| Formula | Symmetry | Method | Remark | Result |
|---|---|---|---|---|
| Lu2CoB6 | Pbam | r2SCAN+SOC | - | orbital magnetic moment of cobalt with spins along the b axis 0.049 Bohr magnetons |
| Tl4TmBi3S8 | R-3m | r2SCAN+rVV10 | 4f levels left out | E_hull 1 meV/atom; D_calc 7.37 g/cm³; formation energy with SOC -0.728 eV per atom |